Computed values

| compound | space group | functional | remark | result |
|---|---|---|---|---|
| Mo2OF8 | #12 | r2SCAN+rVV10 | - | total spin moment 2.00 μB per formula unit |
| Cs3LaF6 | #225 | DFT (r2SCAN) | - | net magnetic moment 0.00 μB per formula unit |
| NiCu | #187 | DFT-LDA | - | magnetic moment 0.00 μB/formula unit |
| Ti2Nb2MnFe7 | #156 | DFT-LDA | another spin order may be lower | net moment 2.16 μB/formula unit |
| Sr3Ru(CN)4 | #1 | r2SCAN+rVV10 | - | net magnetic moment 0.00 μB per formula unit |
| BaZrN2 | #129 | DFT (r2SCAN) | - | net magnetic moment 0.00 μB per formula unit |
| Ni5Rh6Ga | #71 | DFT (r2SCAN) | - | total magnetic moment per formula unit 8.99 μB |
| Ba3Sr3Ag4Te14 | #176 | r2SCAN+rVV10 | - | magnetic moment 0.00 μB per formula unit |
| BeTaN2 | #186 | DFT (r2SCAN) | - | magnetic moment 0.8 μB/formula unit |
| K2Cd2F7 | #65 | DFT (r2SCAN) | - | net magnetic moment 1.00 μB/formula unit |
| CdInAlTe4 | P3m1 | hybrid DFT (HSE06) | - | net magnetic moment 0.00 μB per formula unit |
| Tl3VO4 | P63 | r2SCAN+rVV10 | - | total magnetic moment 0.00 μB/formula unit |
| K2LiVBr6 | C2/m | r2SCAN+rVV10 | the magnetic order is undecided | total magnetic moment per formula unit 0.00 μB |
| MgBeS2 | P3m1 | r2SCAN+rVV10 | - | magnetic moment per formula unit 0.00 μB |
| TlPbOF | #26 | r2SCAN+rVV10 | - | total magnetic moment per formula unit 0.00 μB |
| Bi2V3(PO4)6 | #1 | r2SCAN+U | - | total spin moment per formula unit 3.00 μB |
| SrTiN2 | P4/nmm | hybrid DFT (HSE06) | - | total magnetic moment 0.00 μB per formula unit |
| IrRh2Co4 | #44 | BEEF-vdW | another spin order may be lower | magnetic moment 7.03 μB per formula unit |
| SrCa4O5 | #12 | hybrid DFT (HSE06) | - | total spin moment 0.00 μB per formula unit |
| SrNiOS | #129 | DFT (r2SCAN) | - | total magnetic moment per formula unit 0.00 μB |
| CoNiCu | #99 | HISS | another spin order may be lower | total spin moment per formula unit 2.87 μB |
| Sm6Ge2RuS14 | #4 | DFT (r2SCAN) | 4f moments left out | magnetic moment 0.00 μB per formula unit |
| CsTl3(CO3)Cl2 | #6 | r2SCAN+rVV10 | - | magnetic moment 0.00 μB per formula unit |
| HfMn2Al4 | #139 | rVV10 | another spin order may be lower | net magnetic moment 4.12 μB per formula unit |
| Mg8V5O16 | #12 | r2SCAN+U | the magnetic order is undecided | net moment 3.00 μB/formula unit |
| Mg2BeN2 | #139 | DFT (r2SCAN) | - | magnetic moment per formula unit 0.00 μB |
| MnNiZn4Cd2 | #123 | DFT (r2SCAN) | another spin order may be lower | magnetic moment per formula unit 3.52 μB |
| ScZn15Ge16P32 | #82 | DFT (r2SCAN) | the magnetic order is undecided | magnetic moment 0.85 μB per formula unit |
| TiCrCl6 | #5 | DFT-LDA | another spin order may be lower | total spin moment 4.0 μB per formula unit |
| ZrSiSe4 | #36 | r2SCAN+rVV10 | - | magnetic moment 0.00 μB per formula unit |
| LaFeSi3 | #107 | DFT (r2SCAN) | - | net magnetic moment 0.00 μB per formula unit |
| Ba11Ca7B12N24 | #12 | r2SCAN+rVV10 | - | net magnetic moment 0.00 μB/formula unit |